With derived from HSE06, and from the study of self-trapping (r2SCAN, with the carrier's self-interaction removed), with any spin-orbit correction, we obtain for triclinic Hf7O13(TeO3) (P1) a theoretical separation of the self-trapped hole level from the CBM (any SOC correction included in the gap) of 2.86 eV.
With derived from HSE06, and from the study of self-trapping (r2SCAN, with the carrier's self-interaction removed), with any spin-orbit correction, we obtain for monoclinic Na11CuC12O12N12 (C2) a theoretical separation of the self-trapped hole level from the CBM (any SOC correction included in the gap) of 2.28 eV.
Calculations on tetragonal K3PdH3 (P4_2/mnm) with derived from HSE06, and from the study of self-trapping (r2SCAN, with the carrier's self-interaction removed), with any spin-orbit correction yield a theoretical separation of the self-trapped hole level from the CBM (any SOC correction included in the gap) of 1.17 eV.